Simulation summary

MACE-MPA-0 (machine-learned potential) run on Pb3CdSeTe3 (Pmmm) finished: cell volume (Z = 1) = 259.3 Å³, volume per atom = 32.42 Å³
r2SCAN meta-GGA run on FeNi6Sn (P-6m2) finished: unit cell volume = 94.16 Å³, number of formula units Z = 1, volume per atom = 11.77 Å³